Computed values

rev-vdW-DF2 gives SiS [Pnma] a net magnetic moment of 0.00 μB/formula unit.
AM05 predicts that PtCo$_{2}$SiGe [Amm2] has a net magnetic moment of 0.00 μB/formula unit.
DFT-r2SCAN gives Zr$_{4}$Ca$_{3}$As$_{3}$ [Cmmm] a net magnetic moment of 0.00 μB/formula unit.
DFT-r2SCAN predicts that Sr$_{2}$BaSb$_{4}$ [Cmmm] has a net magnetic moment of 0.00 μB/formula unit.